Calculated properties

formula	space group	functional	result
NiPtSi2	Pmn2_1	MACE-MPA-0 (machine-learned potential)	cell volume V (8 atoms) 110.4 Å³
SrMg2Sn4	C2/c	r²SCAN	cell volume V (28 atoms) 768.9 Å³
rhombohedral KNbO3	R3m	PET-OMAD-S (machine-learned potential)	cell volume V (hexagonal axes) 193.0 Å³; number of formula units Z 3
ZnMg3O4	Pm-3m	revPBE	cell volume V 79.89 Å³; number of formula units Z 1
AgSr2PI2	P6_3/mmc	r2SCAN+rVV10	cell volume V 395.5 Å³; number of atoms in the cell 12
BaMgO4	P4/mmm	rev-vdW-DF2	cell volume V (6 atoms) 84.96 Å³
Cs2NiF6	Fm-3m	PBE	cell volume V 757.4 Å³; number of atoms in the cell 36
Zn2MgP2	Ibca	r²SCAN	cell volume V 1538 Å³; number of atoms in the cell 80
Cd4SSe2Te	Pmm2	MACE-MPA-0 (machine-learned potential)	cell volume V (8 atoms) 245.5 Å³; volume per atom 30.69 Å³
InBr	Cmcm	vdW-DF3-opt2	cell volume V 253.7 Å³; number of atoms in the cell 8
Pt3Mg2O8	P6_3mc	PBEsol	cell volume V 294.3 Å³; number of formula units Z 2; volume per atom 11.32 Å³
Cu3Rh	P63/mmc	r²SCAN	cell volume V (Z = 2) 97.45 Å³
K3Ho(PO4)2	P21/m	r²SCAN	cell volume V (Z = 2) 385.0 Å³; volume per atom 13.75 Å³
hcp Fe	-	PBEsol	cell volume V (2 atoms) 19.63 Å³
Al3Ag3Co	R3m	r²SCAN	cell volume V (hexagonal axes, Z = 3) 327.5 Å³
Ir3Hf2Mg	P4/mmm	r²SCAN	cell volume V (6 atoms) 99.84 Å³
TaN	P-62m	PBE	cell volume V (Z = 3) 69.28 Å³
Ga4SbN3	P-43m	PET-OMAD-S (machine-learned potential)	cell volume V (8 atoms) 119.7 Å³; volume per atom 14.96 Å³
MnP-type NiSi	Pnma	PBE	cell volume V 97.71 Å³; number of atoms in the cell 8; volume per atom 12.21 Å³
OsLi2Cl6	R-3	r2SCAN+rVV10	cell volume V (hexagonal axes) 560.3 Å³; number of atoms in the cell 27
Hf3SrN4	R-3m	r²SCAN	cell volume V (hexagonal axes, 24 atoms) 307.7 Å³
TiHfSr2Se6	P4mm	r²SCAN	cell volume V 269.2 Å³; number of formula units Z 1
CuSrCa2O4	Cmmm	r²SCAN	cell volume V 230.3 Å³; number of formula units Z 2
Ga2ZnRuSc4	R-3m	PBEsol	cell volume V (hexagonal axes) 418.5 Å³; number of atoms in the cell 24; volume per atom 17.44 Å³
BaPd2Ag4	I4/mmm	r²SCAN	cell volume V 280.2 Å³; number of atoms in the cell 14; volume per atom 20.02 Å³
ThBaTe4	C2/m	PBEsol	cell volume V (Z = 4) 818.2 Å³
Cd3TeO5	Immm	r2SCAN+rVV10	cell volume V (18 atoms) 259.4 Å³
AlIn3As3Sb	Pmm2	HSE06	cell volume V 228.5 Å³; number of formula units Z 1
Co7Li9O16	P-1	r2SCAN+U	cell volume V (32 atoms) 254.7 Å³; volume per atom 7.960 Å³
Bi3BaK2O9	P-3m1	r²SCAN	cell volume V 228.8 Å³; number of atoms in the cell 15
Ni4MnGe6	I-42m	MACE-MPA-0 (machine-learned potential)	cell volume V 338.4 Å³; number of formula units Z 2
AcRu2In2B	P4/mmm	PBEsol	cell volume V (6 atoms) 113.3 Å³